Hg2MnTe3 in P3m1
functional: r²SCAN+rVV10
largest spin moment within a sphere: 4.36 μB

K3Ba2UTe6 in C2/m, #12
functional: r²SCAN+rVV10
largest spin moment within a sphere: 1.70 μB

TaMnAl in Imma, #74
functional: r2SCAN meta-GGA
largest spin moment within a sphere: 2.92 μB
best other order less best altermagnet: -4.1 meV per magnetic atom

Gd3UO4Cl4 in Pmm2, #25
functional: r²SCAN+U
largest spin moment within a sphere: 6.85 μB

TlCrPa2O8 in Cmmm, #65
functional: r2SCAN meta-GGA
largest spin moment within a sphere: 2.44 μB

Sc6Si2Bi in Immm
functional: r2SCAN meta-GGA
largest spin moment within a sphere: 0.43 μB
best other order less best altermagnet: -32 meV per magnetic atom

FeNb2O6 in Pbcn, #60
functional: r²SCAN+U
largest spin moment within a sphere: 3.48 μB
mean spin splitting in the top 1 eV of filled states: 0.000 eV
mean spin splitting in the bottom 1 eV of empty states: 0.010 eV
best other order less best altermagnet: 0.1 meV per magnetic atom
expt.: ordered moment 3.87 μB (for Fe, 4.2 K)

Y5Co2Bi in I4/mcm, #140
functional: r2SCAN meta-GGA
largest spin moment within a sphere: 1.29 μB
best other order less best altermagnet: -25 meV per magnetic atom

Rb2CaUTe4 in P2/m, #10
functional: r²SCAN+rVV10
largest spin moment within a sphere: 2.15 μB

K2NpSnO6 in Fm-3m, #225
functional: r²SCAN+U
largest spin moment within a sphere: 1.03 μB

Rb4Bi3UTe8 in R-3m, #166
functional: r²SCAN+rVV10
largest spin moment within a sphere: 2.76 μB

La2Fe2P2N in C2/m, #12
functional: r2SCAN meta-GGA
largest spin moment within a sphere: 2.34 μB

MgFe2(PO4)2 in P1, #1
functional: r²SCAN+U
largest spin moment within a sphere: 3.46 μB

YRhNpO6 in P-31c
functional: r²SCAN+U
largest spin moment within a sphere: 1.12 μB

Sr7Ir4O19 in P-1
functional: r2SCAN meta-GGA
largest spin moment within a sphere: 0.98 μB

CeRhGe in Pnma, #62
functional: r2SCAN meta-GGA
largest spin moment within a sphere: 0.79 μB
best other order less best altermagnet: -1.0 meV per magnetic atom